Calculated properties

Measurements on SnCu5 (phase not stated) find a band gap of 0 eV (metallic, no gap). We ran HSE12s+SOC on SnCu5 in P2/m, No. 10 and found that its calculated VBM–CBM gap is 0.00 eV.